Computed values

Crystal & Symmetry & Theory & Remark & Result \\
\hline
MgAl$_6$O$_{10}$ & Cm, monoclinic & r2SCAN & signs depend on the cell's orientation & piezo coefficient d11 -0.2 pC/N; piezo coefficient d12 0.2 pC/N; piezo coefficient d13 -0.1 pC/N; piezo coefficient d15 0.1 pC/N; piezo coefficient d24 0.3 pC/N; piezo coefficient d26 0.4 pC/N \\
Be$_2$TeS & I$\bar{4}$2d, tetragonal & r2SCAN & signs depend on the cell's orientation & piezo coefficient d14 4.0 pC/N; piezo coefficient d36 3.9 pC/N \\